Calculations on the point defect S_{O} in O-form phosphorus(V) oxide (site 16b at 0.08 0.31 0.02) with hybrid DFT (HSE06) yield a (4+/2+) transition level above the valence band of 0.81 eV, a (4+/2+) transition level below the conduction band of 6.81 eV, a (2+/+) double donor level above the valence band of 1.47 eV, a (2+/+) double donor level below the conduction band of 6.15 eV, a (+/0) donor level above the valence band of 1.81 eV and a (+/0) donor level below the conduction band of 5.81 eV.